DFT results

r²SCAN+rVV10 run on RbTlTeSe4 [Cm, no. 8] finished: energy above the ground-state hull = 3 meV/atom, cohesive energy = 2.84 eV/atom, mass density = 5.71 g cm⁻³, ΔEf with SOC = -0.465 eV/atom
r²SCAN+rVV10 shifted to the HSE06 gap run on C6H24I2N4O2 [P2_1/c, no. 14] finished: static refractive index n(0) = 1.69, optical dielectric constant = 2.86, refractive index at 589 nm = 1.72, long-wavelength Δn = 0.057, Δn(589 nm) = 0.061, Vd = 38
HSE06 run on BeZn3S4 [I-42m] finished: calculated energy gap = 4.02 eV
r²SCAN shifted to the HSE06 gap run on RbCuTiSeS2 [P2_1/m, no. 11] finished: calculated onset energy in excess of the band gap Eg = 0.14 eV, lowest photon energy with direct absorption coefficient α_dir ≥ 10 μm⁻¹ = 1.82 eV, direct absorption coefficient at 589 nm = 19 per μm, limiting efficiency of a 0.5-micrometre-thick solar cell based on the direct absorption spectrum = 28.3 %